Calculated properties

r2SCAN run on Mn6Co13Ga4Al9 in R-3m (remark: the magnetic order is undecided) finished: site magnetic moment (max.) = 3.55 Bohr magnetons, magnetization = 0.00 T, absolute spin polarisation at the Fermi level = 0.0 %, energy of the lowest non-ferromagnetic order relative to the ferromagnetic state = -31 meV per magnetic atom
r²SCAN+U run on Ba2VO4 in P21/c finished: computed band gap = 1.13 eV
PBEsol run on LaScO3 in P-6m2 finished: elastic stiffness c13 = 51.89 GPa, elastic stiffness c33 = 343.6 GPa, elastic stiffness c44 = 23.90 GPa, Hill-averaged Poisson ratio = 0.355, longitudinal wave speed cL in a polycrystal = 6.286 km/s, polycrystalline transverse sound velocity = 2.980 km/s
r²SCAN+rVV10 run on Cs2LiYCl6 in P-3m1 finished: ΔEf = -2.51 eV per atom
Stillinger-Weber (force field) run on zinc-blende ZnS in F-43m finished: longitudinal wave speed cL in a polycrystal = 5.137 km/s, polycrystalline transverse sound velocity = 2.309 km/s, ΘD (elastic) = 286.9 K; vs measured: longitudinal speed of sound = 5.31 km/s (sphalerite), transverse speed of sound = 2.56 km/s (sphalerite), Debye temperature = 315 K (zincblende)
r2SCAN run on NbMo3 in P4/mmm finished: wavenumber of the lowest-lying optical phonon at the Brillouin zone centre (negative if imaginary) = 166.8 cm-1
SevenNet-0 (machine-learned potential) run on ScAgS2 in P3m1 (remark: without LO-TO splitting) finished: highest Γ-point phonon frequency = 315 cm-1
r2SCAN run on Rb2PdSe2 in Immm finished: ε_elec from r2SCAN = 5.71